compound & symmetry & functional & ε∞ (r2SCAN) \\
\hline
defect chalcopyrite HgIn2Se4 & - & r²SCAN & 7.70 \\
SrBe2(PO4)2 & P-3 & r²SCAN & 2.51 \\
LiPO3 & C2/c & r²SCAN & 2.53 \\
CsLaSe2 & R-3m & r²SCAN & 4.83 \\
KLaHg2Se4 & P-3m1 & r²SCAN & 7.57 \\
TlSiH2Br & P21/m & r²SCAN & 4.30 \\
BiSiS3 & R-3 & r²SCAN & 7.87 \\
Tl2AgScCl6 & C2/m & r²SCAN & 3.97 \\
CsH & Pm-3m & r²SCAN & 3.44 \\
LiAsP2O7 & P21 & r²SCAN & 2.73 \\
tetragonal YOCl & - & r²SCAN & 3.97 \\
LiWN2H3 & P-6m2 & r²SCAN & 6.39 \\
RbAgF6 & R-3 & r²SCAN & 2.73 \\
NaSbO2 & C2/c & r²SCAN & 4.08 \\
Fr2NaInI6 & Fm-3m & r²SCAN & 3.87 \\
RbAuF6 & R-3 & r²SCAN & 2.48 \\
NaHgF3 & R3c & r²SCAN & 2.67 \\
LiAg3Ti2O6 & C2/m & r²SCAN & 6.74 \\
CaMgSi & Pnma & r²SCAN & 15.82 \\
TlICl & P21/c & r²SCAN & 4.95 \\
Pb2ZnF6 & Fmm2 & r²SCAN & 3.08 \\
KNa(IO3)2 & P21/c & r²SCAN & 2.93 \\
Cs2RbCoCl6 & Fm-3m & r²SCAN & 3.01 \\
Li3MgO(PO4) & Pna21 & r²SCAN & 2.52 \\